## NbFeAl (P-62m)
r2SCAN results
energy above the hull (EAH): 124 meV/atom
energy of cohesion: 5.08 eV per atom
D(EF): 0.34 per eV per atom
bare Sommerfeld coefficient: 2.37 mJ/(mol K²)
ρ: 6.65 g/cm^3

## Ba5Ga3 (I4/mcm, #140)
r2SCAN results
energy above the hull (EAH): 24 meV/atom
energy of cohesion: 2.69 eV per atom
D(EF): 0.99 per eV per atom
bare Sommerfeld coefficient: 18.64 mJ/(mol K²)
ρ: 4.58 g/cm^3

## Y2Fe2Ni15 (R-3m)
r2SCAN results
energy above the hull (EAH): 40 meV/atom
energy of cohesion: 4.79 eV per atom
D(EF): 0.91 per eV per atom
bare Sommerfeld coefficient: 40.9 mJ/(mol K²)
ρ: 8.25 g/cm^3

## WNi2Rh2 (C2/m, #12)
r2SCAN results
energy above the hull (EAH): 93 meV/atom
energy of cohesion: 5.72 eV per atom
D(EF): 1.15 per eV per atom
bare Sommerfeld coefficient: 13.55 mJ/(mol K²)
ρ: 13.1 g/cm^3
heat of formation with spin-orbit effects included: -0.085 eV per atom

## Na3Ba7Pd2 (Cmmm, #65)
r2SCAN results
energy above the hull (EAH): 21 meV/atom
energy of cohesion: 2.37 eV per atom
D(EF): 0.74 per eV per atom
bare Sommerfeld coefficient: 21.1 mJ/(mol K²)
ρ: 3.34 g/cm^3

## Fe3B2 (P4/mbm, #127)
r2SCAN results
energy above the hull (EAH): 0.0 meV/atom
energy of cohesion: 5.53 eV per atom
D(EF): 0.43 per eV per atom
bare Sommerfeld coefficient: 5.10 mJ/(mol K²)
ρ: 7.11 g/cm^3

## NbRhPtZn (I-4m2, #119)
r2SCAN results
energy above the hull (EAH): 15 meV/atom
energy of cohesion: 5.39 eV per atom
D(EF): 0.35 per eV per atom
bare Sommerfeld coefficient: 3.28 mJ/(mol K²)
ρ: 12.72 g/cm^3
heat of formation with spin-orbit effects included: -0.631 eV per atom

## TiPt3Al (C2/c, #15)
r2SCAN results
energy above the hull (EAH): 38 meV/atom
energy of cohesion: 6.06 eV per atom
D(EF): 0.37 per eV per atom
bare Sommerfeld coefficient: 4.35 mJ/(mol K²)
ρ: 14.63 g/cm^3
heat of formation with spin-orbit effects included: -0.972 eV per atom

## Tl3BiSn2Te6 (C2/m, #12)
r2SCAN+rVV10 results
energy above the hull (EAH): 22 meV/atom
energy of cohesion: 2.93 eV per atom
D(EF): 0.51 per eV per atom
bare Sommerfeld coefficient: 14.3 mJ/(mol K²)
ρ: 7.65 g/cm^3
heat of formation with spin-orbit effects included: -0.257 eV per atom

## Au3In3Sb (R-3, #148)
r2SCAN results
energy above the hull (EAH): 131 meV/atom
energy of cohesion: 2.97 eV per atom
D(EF): 0.36 per eV per atom
bare Sommerfeld coefficient: 5.95 mJ/(mol K²)
ρ: 10.19 g/cm^3
heat of formation with spin-orbit effects included: -0.115 eV per atom

## Ba4Nb4O11 (Cmmm, #65)
r2SCAN results
energy above the hull (EAH): 93 meV/atom
energy of cohesion: 6.35 eV per atom
D(EF): 0.28 per eV per atom
bare Sommerfeld coefficient: 12.5 mJ/(mol K²)
ρ: 6.60 g/cm^3

## LiV2Br8 (C2/m, #12)
r2SCAN+U+rVV10 results
energy above the hull (EAH): 108 meV/atom
D(EF): 0.29 per eV per atom
bare Sommerfeld coefficient: 7.6 mJ/(mol K²)
ρ: 3.67 g/cm^3

## CeFeGe3 (I4mm)
r2SCAN results
energy above the hull (EAH): 18 meV/atom
energy of cohesion: 4.48 eV per atom
D(EF): 0.50 per eV per atom
bare Sommerfeld coefficient: 5.85 mJ/(mol K²)
ρ: 7.40 g/cm^3
observed: Sommerfeld coefficient 150 mJ/(mol K²) (BaNiSn3 type, heavy fermion)

## pentavanadium octasulfide (V5S8) (P312, #149)
r2SCAN+rVV10 results
energy above the hull (EAH): 29 meV/atom
energy of cohesion: 4.98 eV per atom
D(EF): 0.22 per eV per atom
bare Sommerfeld coefficient: 6.8 mJ/(mol K²)
ρ: 4.04 g/cm^3
observed: V5S8 (C2/m): density 3.9 g/cm³ (single crystal, F2/m setting, measured density)

## Ba2Au2Zn3 (C2/m, #12)
r2SCAN results
energy above the hull (EAH): 84 meV/atom
energy of cohesion: 2.64 eV per atom
D(EF): 0.63 per eV per atom
bare Sommerfeld coefficient: 10.36 mJ/(mol K²)
ρ: 8.22 g/cm^3
heat of formation with spin-orbit effects included: -0.458 eV per atom

## La8AuGa2 (C2/m, #12)
r2SCAN results
energy above the hull (EAH): 35 meV/atom
energy of cohesion: 4.10 eV per atom
D(EF): 0.86 per eV per atom
bare Sommerfeld coefficient: 22.3 mJ/(mol K²)
ρ: 6.99 g/cm^3
heat of formation with spin-orbit effects included: -0.419 eV per atom

## ordered AgIn0.5Ga0.5 (R3m, #160)
r2SCAN results
energy above the hull (EAH): 91 meV/atom
energy of cohesion: 2.70 eV per atom
D(EF): 0.33 per eV per atom
bare Sommerfeld coefficient: 1.56 mJ/(mol K²)
ρ: 8.79 g/cm^3

## NiCuSn2 (P-3m1, #164)
r2SCAN results
energy above the hull (EAH): 11 meV/atom
energy of cohesion: 3.88 eV per atom
D(EF): 0.37 per eV per atom
bare Sommerfeld coefficient: 3.52 mJ/(mol K²)
ρ: 8.43 g/cm^3
heat of formation with spin-orbit effects included: -0.106 eV per atom

## Hf2Pd6Au (C2/m, #12)
r2SCAN results
energy above the hull (EAH): 94 meV/atom
energy of cohesion: 5.22 eV per atom
D(EF): 0.61 per eV per atom
bare Sommerfeld coefficient: 13.05 mJ/(mol K²)
ρ: 13.66 g/cm^3
heat of formation with spin-orbit effects included: -0.698 eV per atom

## CsTl2Br8 (C2/m)
r2SCAN+rVV10 results
energy above the hull (EAH): 102 meV/atom
energy of cohesion: 2.30 eV per atom
D(EF): 0.25 per eV per atom
bare Sommerfeld coefficient: 6.6 mJ/(mol K²)
ρ: 4.81 g/cm^3
heat of formation with spin-orbit effects included: -0.718 eV per atom

## LaNiAg (Cmcm, #63)
r2SCAN results
energy above the hull (EAH): 19 meV/atom
energy of cohesion: 4.09 eV per atom
D(EF): 0.72 per eV per atom
bare Sommerfeld coefficient: 5.07 mJ/(mol K²)
ρ: 7.96 g/cm^3

## Rh4PdAl5 (P4/mmm, #123)
r2SCAN results
energy above the hull (EAH): 19 meV/atom
energy of cohesion: 5.48 eV per atom
D(EF): 0.23 per eV per atom
bare Sommerfeld coefficient: 5.5 mJ/(mol K²)
ρ: 8.07 g/cm^3

## La4YC10 (Fmmm, #69)
r2SCAN results
energy above the hull (EAH): 35 meV/atom
energy of cohesion: 6.71 eV per atom
D(EF): 0.33 per eV per atom
bare Sommerfeld coefficient: 11.7 mJ/(mol K²)
ρ: 5.12 g/cm^3

## Nb3NiAl3Ge2 (P-62m, #189)
r2SCAN results
energy above the hull (EAH): 86 meV/atom
energy of cohesion: 5.17 eV per atom
D(EF): 0.26 per eV per atom
bare Sommerfeld coefficient: 5.58 mJ/(mol K²)
ρ: 6.86 g/cm^3

## CaRh4Sb2 (P42/mnm, #136)
r2SCAN results
energy above the hull (EAH): 40 meV/atom
energy of cohesion: 4.70 eV per atom
D(EF): 0.59 per eV per atom
bare Sommerfeld coefficient: 9.80 mJ/(mol K²)
ρ: 8.95 g/cm^3
heat of formation with spin-orbit effects included: -0.560 eV per atom

## Ba2PdAu3Bi4 (P-4m2, #115)
r2SCAN+rVV10 results
energy above the hull (EAH): 34 meV/atom
energy of cohesion: 3.64 eV per atom
D(EF): 0.38 per eV per atom
bare Sommerfeld coefficient: 9.0 mJ/(mol K²)
ρ: 10.74 g/cm^3
heat of formation with spin-orbit effects included: -0.562 eV per atom

## AgAuZn4 (C2/m)
r2SCAN results
energy above the hull (EAH): 40 meV/atom
energy of cohesion: 2.13 eV per atom
D(EF): 0.21 per eV per atom
bare Sommerfeld coefficient: 3.00 mJ/(mol K²)
ρ: 10.42 g/cm^3
heat of formation with spin-orbit effects included: -0.103 eV per atom

## BaPt4Ga4 (P42/nmc, #137)
r2SCAN results
energy above the hull (EAH): 55 meV/atom
energy of cohesion: 4.78 eV per atom
D(EF): 0.36 per eV per atom
bare Sommerfeld coefficient: 7.65 mJ/(mol K²)
ρ: 11.48 g/cm^3
heat of formation with spin-orbit effects included: -0.736 eV per atom

## Y7GaS5 (Cmcm, #63)
r2SCAN results
energy above the hull (EAH): 3 meV/atom
energy of cohesion: 5.46 eV per atom
D(EF): 0.52 per eV per atom
bare Sommerfeld coefficient: 16.0 mJ/(mol K²)
ρ: 4.80 g/cm^3

## Mg2In3 (R-3m, #166)
r2SCAN results
energy above the hull (EAH): 30 meV/atom
energy of cohesion: 2.21 eV per atom
D(EF): 0.36 per eV per atom
bare Sommerfeld coefficient: 4.25 mJ/(mol K²)
ρ: 5.47 g/cm^3

## Rb2Ag3PaBr12 (R-3m, #166)
r2SCAN+rVV10 results
energy above the hull (EAH): 94 meV/atom
energy of cohesion: 3.06 eV per atom
D(EF): 0.06 per eV per atom
bare Sommerfeld coefficient: 2.5 mJ/(mol K²)
ρ: 3.86 g/cm^3
heat of formation with spin-orbit effects included: -1.068 eV per atom

## Tl3Mn2Se4 (C2/c)
r2SCAN+rVV10 results
energy above the hull (EAH): 41 meV/atom
energy of cohesion: 3.36 eV per atom
D(EF): 0.24 per eV per atom
bare Sommerfeld coefficient: 5.13 mJ/(mol K²)
ρ: 6.87 g/cm^3
heat of formation with spin-orbit effects included: -0.565 eV per atom